We ran r2SCAN+rVV10 on monoclinic Zn(NH<sub>3</sub>)<sub>2</sub>(NH<sub>2</sub>)Br (space group P2<sub>1</sub>/c, No. 14) and found that its unsigned quadrupole coupling constant (QCC) of Br is 22.9 MHz and its highest nuclear quadrupole resonance frequency of bromine is 12.0 MHz.
When monoclinic Ba<sub>2</sub>BiSbO<sub>5</sub> (space group P2<sub>1</sub>, No. 4) is calculated with LDA, the formation energy is -2.34 eV per atom.
We ran r2SCAN+rVV10 on orthorhombic lanthanum tin antimonide La<sub>3</sub>SnSb (space group Cmmm, No. 65) and found that its theoretical band gap is 0.00 eV.
We ran r2SCAN+U on cubic Ni<sub>2</sub>SiO<sub>4</sub> (nickel orthosilicate) (space group Fd-3m, No. 227) and found that its compression modulus is 224 GPa. Measurements on it find a bulk modulus of 214 GPa (spinel (γ), 298 K, isothermal, K0' set to 4.0, X-ray diffraction).
When non-crystalline (ZrO<sub>2</sub>)<sub>0.571</sub>(Al<sub>2</sub>O<sub>3</sub>)<sub>0.19</sub>(HfO<sub>2</sub>)<sub>0.238</sub> is calculated with r2SCAN+rVV10 (remark: a learned potential made the glass), the specific mass is 5.78 g cm⁻³.
We ran r2SCAN + spin-orbit coupling on electrons in CaPb3 (space group Pm-3m) (remark: The undoped crystal's own electrons and holes change the coefficient by 10 μV/K or more up to 10²⁰ per cm³ at 300 K, up to 10²¹ at 600 K and up to 10²¹ at 900 K, and the second set's often at heavier doping and lower temperature too. Those values hang on the overlap, and on giving electrons and holes the same relaxation time. r2SCAN can close a real gap. HSE06 gives these bands no gap) and found that its Seebeck coefficient α for a doping density of 1e+18/cm³ at room temperature is -16 uV/K, its Seebeck coefficient α for a doping density of 1e+19/cm³ at room temperature is -16 uV/K, its Seebeck coefficient α for a doping density of 1e+20/cm³ at room temperature is -18 uV/K and its Seebeck coefficient α for a doping density of 1e+21/cm³ at room temperature is -34 uV/K.
When rhombohedral radium technetium oxide Ra<sub>3</sub>Tc<sub>2</sub>O<sub>9</sub> (space group R-3m, No. 166) is calculated with r²SCAN, the shortest Tc–O distance is 1.81 angstrom and the shortest Ra–O distance is 2.83 angstrom.
When monoclinic intermetallic Ag<sub>3</sub>In<sub>2</sub>Ga<sub>2</sub> (space group C2/m, No. 12) is calculated with r²SCAN, the mean net atomic charge of Ag from Bader analysis is -0.28 e, the mean net atomic charge of In from Bader analysis is 0.33 e and the mean net atomic charge of Ga from Bader analysis is 0.08 e.
We ran r2SCAN+rVV10 on RbHg2BSe4 (space group I222) and found that its volume per atom is 26.6 A^3/atom.
We ran r²SCAN on tetragonal intermetallic Ca<sub>2</sub>MgPt<sub>4</sub>Sn<sub>3</sub> (space group P-4m2, No. 115) and found that its volume per atom is 21.8 A^3/atom.
We ran r2SCAN+rVV10 on cubic Cs<sub>2</sub>SrGeBr<sub>6</sub> (space group Fm-3m, No. 225) and found that its energy above the convex hull is 47 meV atom⁻¹, its E<sub>coh</sub> is 3.37 eV per atom and its volumetric mass density is 4.03 g cm⁻³.
We ran r²SCAN on YB2C (space group Pmma) and found that its density of states N(E) averaged over approximately E<sub>F</sub> ± 0.2 eV is 0.241 states/eV per atom.
We ran r2SCAN+rVV10 on InHfTe3 (space group C2/m) and found that its total magnetic moment per atom is 0.00 μB/atom.
We ran r2SCAN+U on rhombohedral calcium manganese tin oxide CaMn<sub>2</sub>SnO<sub>6</sub> (space group R3, No. 146) and found that its theoretical minimum direct band gap is 1.05 eV and its theoretical E<sub>g</sub> (with SOC) is 0.86 eV.
When tetragonal titanium niobium carbide TiNb<sub>4</sub>C<sub>4</sub> (space group I4/m, No. 87) (-1% uniaxial strain parallel to [110]) is calculated with GGA-PBEsol, the volume per atom is 11.9 A^3/atom.
When Tl2VBr2Cl4 (space group C2/m) is calculated with r2SCAN+U+rVV10, the electron density-of-states effective mass is 5.3 m_e, the 300 K effective density of conduction-band states N<sub>C</sub> is 3.1e+20 per cm³, the separation between the lowest conduction band and the next one of the same spin is 0.00 eV, the hole mass is 1.0 m_e, the m<sub>h</sub>* (DOS) is 1.2 m_e and the valence band effective density of states N<sub>v</sub> at room temperature is 3.2e+19 per cm³.
When triclinic MgCuSn<sub>2</sub>SiAs<sub>5</sub> (space group P1, No. 1) is calculated with HSE06, the theoretical band gap is 0.84 eV.
We ran r²SCAN on rhombohedral cesium neptunium tantalum oxide Cs<sub>2</sub>NpTa<sub>3</sub>O<sub>12</sub> (space group R-3m, No. 166) and found that its EFG tensor eigenvalue V<sub>zz</sub> for Ta is 30.1 ×10²¹ V/m², its quadrupole asymmetry parameter for tantalum is 0.13, its unsigned quadrupole coupling constant (QCC) of Ta is 2304 MHz and its highest nuclear quadrupole resonance frequency of tantalum is 493 MHz.
When orthorhombic yttrium bismuth tin oxide YBiSn<sub>2</sub>O<sub>7</sub> (space group Imma, No. 74) is calculated with r²SCAN, the volume per atom is 13.2 A^3/atom.
When monoclinic intermetallic FeNi<sub>2</sub>PdPt (space group P2<sub>1</sub>/m, No. 11) is calculated with HSE06, the theoretical band gap is 0.00 eV.
We ran r²SCAN on EuAuCd (space group Pnma) and found that its EFG tensor eigenvalue V<sub>zz</sub> for Eu is 6.24 ×10²¹ V/m², its quadrupole asymmetry parameter for europium is 0.39, its unsigned quadrupole coupling constant (QCC) of Eu is 136 MHz, its highest nuclear quadrupole resonance frequency of europium is 39.7 MHz, its EFG tensor eigenvalue V<sub>zz</sub> for Cd is -5.56 ×10²¹ V/m² and its quadrupole asymmetry parameter for cadmium is 0.07.
We ran r2SCAN and HSE06 on SrCa3Cu2O6 (space group Cm) and found that its ion-clamped dielectric constant is 4.18, its ionic contribution to the dielectric constant is 8.74, its refractive index (RI) is 2.04, its double refraction is 0.310, its sub-gap reflectivity R is 0.118 and its high-frequency polarizability α<sub>∞</sub> is 19.1 Å³ per formula unit.
We ran HSE06 on Cs2PbCl5Br (space group I4mm) (remark: doubtful) and found that its directionally averaged hole effective mass (harmonic mean) is 1.679 m_e.
When a 4H-SiC channel with an a-Mg<sub>0.5</sub>Si<sub>0.5</sub>O<sub>1.29</sub>N<sub>0.14</sub> dielectric is calculated with r2SCAN with hybrid band edges (remark: a learned potential made the glass), the hole barrier height is 1.641 eV.